{"compound": "orthorhombic Fe3B", "space_group": "Pnma", "method": "r²SCAN", "volume of the unit cell (Z = 4) [Å³]": 159.0}
{"compound": "wurtzite-derived MgGeN2", "method": "PET-OMat-S (machine-learned potential)", "unit cell volume [Å³]": 193.4, "number of atoms in the cell": 16}
{"compound": "Ba6Ga2NF", "space_group": "Fm-3m, #225", "method": "r²SCAN+rVV10", "unit-cell volume (40 atoms) [Å³]": 1306}
{"compound": "AgAl3", "space_group": "P2/c, #13", "method": "r²SCAN", "unit cell volume (Z = 2) [Å³]": 130.9, "volume per atom [Å³]": 16.36}
{"compound": "Tb3Cu3Sb4", "space_group": "I-43d", "method": "r²SCAN", "volume of the unit cell (40 atoms) [Å³]": 874.8}
{"compound": "Bi2(SO4)3", "space_group": "C2/c, #15", "method": "HSE06", "cell volume V (68 atoms) [Å³]": 1023}
{"compound": "C28H14Cl2N4", "space_group": "P-1, #2", "method": "rVV10", "cell volume (48 atoms) [Å³]": 510.3}
{"compound": "Sr3NdO4", "space_group": "Pm-3m, #221", "method": "r²SCAN+rVV10", "volume of the unit cell (Z = 1) [Å³]": 131.8}
{"compound": "ZrNiAs", "space_group": "P-6m2", "method": "OFR2", "unit cell volume (Z = 1) [Å³]": 47.40}
{"compound": "Gd6PdAl2", "space_group": "Immm, #71", "method": "r²SCAN", "unit-cell volume (Z = 4) [Å³]": 998.6, "volume per atom [Å³]": 27.74}
{"compound": "Ru2Cu3Al3", "space_group": "P-6m2", "method": "PBEsol", "conventional cell volume [Å³]": 113.9, "number of formula units Z": 1}
{"compound": "HfO2", "space_group": "Pmn2_1, #31", "method": "HSE06", "conventional cell volume (Z = 2) [Å³]": 66.85}
{"compound": "BeH2", "space_group": "P3_121, #152", "method": "PET-OMAD-S (machine-learned potential)", "unit-cell volume (9 atoms) [Å³]": 65.91, "volume per atom [Å³]": 7.323}
{"compound": "SbBr3", "space_group": "C2/m, #12", "method": "PET-MAD-S 1.6+D3(BJ) (machine-learned potential)", "cell volume (Z = 4) [Å³]": 534.1}
{"compound": "La12HfNi23Rh36", "space_group": "P-6m2, #187", "method": "r²SCAN", "unit cell volume (72 atoms) [Å³]": 1163}
{"compound": "TiW2CN2", "space_group": "Cm, #8", "method": "BEEF-vdW", "cell volume V [Å³]": 122.4, "number of formula units Z": 2, "volume per atom [Å³]": 10.20}
{"compound": "LiGaSn", "space_group": "P6_3mc, #186", "method": "r²SCAN", "unit-cell volume [Å³]": 125.5, "number of formula units Z": 2}
{"compound": "In2Ga3As5", "space_group": "R3m, #160", "method": "GFN1-xTB (tight binding)", "cell volume (hexagonal axes) [Å³]": 745.6, "number of formula units Z": 3}
{"compound": "CsCuCdSe2", "space_group": "Cmme, #67", "method": "HSE06", "volume of the conventional unit cell [Å³]": 617.9, "number of formula units Z": 4}
{"compound": "Ni5Ga2Sb", "space_group": "I4/mmm, #139", "method": "r²SCAN", "volume of the conventional unit cell (Z = 2) [Å³]": 196.6}
{"compound": "CsAgO2", "space_group": "Cmcm", "method": "PBEsol", "unit cell volume [Å³]": 377.1, "number of atoms in the cell": 16}
{"compound": "L12 Ag3Mg", "space_group": "Pm-3m", "method": "PBEsol", "volume of the conventional unit cell [Å³]": 67.84, "number of atoms in the cell": 4}
{"compound": "SrMoO4", "space_group": "Cmcm, #63", "method": "PBEsol", "unit cell volume [Å³]": 392.3, "number of atoms in the cell": 24, "volume per atom [Å³]": 16.35}
{"compound": "La2Cu4P3", "space_group": "I-4m2, #119", "method": "MACE-MPA-0 (machine-learned potential)", "unit cell volume [Å³]": 319.4, "number of atoms in the cell": 18}